Computed values

Q: What does r2SCAN with HSE06 band edges give for a K-for-Ba substitution in triclinic Na2Ba2UO2S4 [P-1] (remark: further charges may be stable)?
A: The emission FWHM at 300 K for electron capture in charge state 0 is 0.46 eV.

Task: estimate the PET-MAD-S 1.6 (machine-learned potential) result for rhombohedral BaPdCuGa [R3m].
Answer: incompressibility 55 GPa

Task: estimate the r2SCAN meta-GGA result for a-SiO2/(U,Nd)O_x/a-HfO2 (U:Nd = 75:25 in the interlayer) (remark: a learned potential made the glass).
Answer: gate threshold voltage shift -0.232 V, added thickness 3.78 Å and E_form per cation w.r.t. crystalline oxide 0.071 eV

Q: What does HSE06 hybrid DFT give for tetragonal La3BiCu2O8 [P4mm]?
A: The calculated E_g is 1.55 eV.

Task: estimate the r2SCAN meta-GGA result for a neutral C-site vacancy in η-carbide W6Co6C (C-rich).
Answer: unrelaxed formation energy E_f 2.70 eV and change in total magnetization 0.3 Bohr magnetons

Q: What does r2SCAN meta-GGA give for YbAu2 [I4/mmm]?
A: The ε′(633 nm) is -0.31 and the optical dielectric constant (imaginary part, 633 nm) is 15.

Q: What does r2SCAN meta-GGA give for rhombohedral Cs4PrAc3O8 [R-3m]?
A: The minimum praseodymium–oxygen bond distance d_min is 2.48 Å, the minimum actinium–oxygen bond distance d_min is 2.54 Å and the minimum cesium–oxygen bond distance d_min is 3.16 Å.

Task: estimate the r2SCAN+rVV10 result for the dilute limit of S doping in antiperovskite Ba3SnO [Pm-3m] (remark: it replaces O; with a chemical potential of -6.01 eV for the replaced atom).
Answer: solution energy relative to the elemental solute -3.78 eV

Q: What does r2SCAN meta-GGA give for monoclinic Sc2Ni2Al [C2/c]?
A: The stiffness matrix element C11 is 188 GPa, the stiffness matrix element C12 is 90.7 GPa, the stiffness matrix element C13 is 82.4 GPa, the stiffness matrix element C22 is 154 GPa, the stiffness matrix element C23 is 85.9 GPa and the stiffness matrix element C33 is 170 GPa.

Q: What does r2SCAN+U+rVV10 give for trigonal RbLiFe2I8 [P-3]?
A: The minimum iron–iodine bond distance d_min is 2.55 Å, the minimum lithium–iodine bond distance d_min is 2.96 Å and the minimum rubidium–iodine bond distance d_min is 4.10 Å.

Task: estimate the r2SCAN+rVV10 result for tetragonal KInCl2 [P4/mmm].
Answer: atomic volume 30.9 Å³/atom

Q: What does r2SCAN meta-GGA give for the (0 1 0) face of monoclinic Cu16Mg8RuSi7Se24S8 [Cm]?
A: The surface formation energy is 0.60 J m⁻².

Task: estimate the HSE06 hybrid DFT result for N on P's site next to O on P's site in zinc-blende GaP [F-43m].
Answer: E_bind (E_F at the VBM, > 0 is attractive) 0.18 eV, E_bind (E_F at midgap, > 0 is attractive) 0.18 eV, E_bind (E_F at the CBM, > 0 is attractive) 0.35 eV and E_bind (neutral pair from neutral constituents, > 0 is attractive) 0.26 eV

Q: What does GFN1-xTB (tight binding) give for tetragonal ordered Ge0.125Si0.875 [P-4m2]?
A: The calculated minimum direct band gap is 0.499 eV.

Q: What does DFT (PBEsol) give for Mo4Rh [R-3m]?
A: The lowest ω_opt(Γ) (< 0 if imaginary) is 71.42 cm^-1, the ρ_ph(300 K) in the ab plane is 46.80 micro-ohm cm, the phonon-induced electrical resistivity in the c direction at 300 K is 28.79 micro-ohm cm, the electron-phonon coupling strength λ is 1.043 and the electron mean free path at 300 K is 2.515 nm.

Q: What does r2SCAN+rVV10 with HSE06 band edges give for the Ti-ended CaTiO3(010) (orthorhombic perovskite type)/Zn(0001) interface?
A: The E_c − E_F at the interface is 0.34 eV.

Task: estimate the DFT (PBEsol) result for wurtzite-derived Mg2SbN3 ([001] axis strained uniaxially by -1.6%).
Answer: lowest ω_opt(Γ) (< 0 if imaginary) 135.4 cm^-1, average κ_L at 300 K 36.23 W/(m K) and mean phonon thermal conductivity κ_ph at 300 K, excluding phonon-isotope scattering 37.50 W/(m K)

Q: What does HSE06 hybrid DFT give for a pair made of a N-for-Se substitution and an Al-for-Zn substitution in ZnSe?
A: The E_bind (Al_Zn^+ + N_Se^- ⇌ (Al_Zn–N_Se)^0, > 0 is attractive) is 1.01 eV.

Q: What does r2SCAN+rVV10 give for Pm-3m RbHgF3(110) on a Pm-3m ScF3(110) substrate?
A: The work of separation W_sep is 1.11 J m⁻², the smallest cross-interface atomic separation is 2.01 Å and the interface dipole is -2.69 eV.

Task: estimate the HSE06+D3(BJ) result for rhombohedral ordered Hf0.75Zr0.25S2 [R-3m].
Answer: calculated E_g 1.68 eV

Q: What does r2SCAN+U give for rhombohedral Fe(SO4)2 [R3]?
A: The hole effective density of states (Nv) at 300 K is 9.4e+20 cm⁻³, the ΔE to next VB (same spin) is 0.00 eV and the energy separation between the spin-up and spin-down valence-band maxima is 0.20 eV.

Q: What does DFT (PBEsol) give for YMn6Ge6 [P6/mmm]?
A: The bulk resistivity at room temperature is 71.0 micro-ohm cm.

Task: estimate the HSE06 + SOC result for the junction between InAlP (In content 81.25%) and InAsP (P content 37.5%) grown on InP(001).
Answer: barrier height for electrons going from In0.8125Al0.1875P to InAs0.625P0.375 -0.548 eV, barrier height for holes going from In0.8125Al0.1875P to InAs0.625P0.375 -0.431 eV, calculated bandgap of In0.8125Al0.1875P 1.676 eV and calculated bandgap of InAs0.625P0.375 0.697 eV

Task: estimate the r2SCAN meta-GGA result for orthorhombic V2Rh3Pd [Cmmm].
Answer: perceptual lightness L* 87, redness (a*) 1, b* (CIELAB color) 0.00 and CIELAB chroma C* 1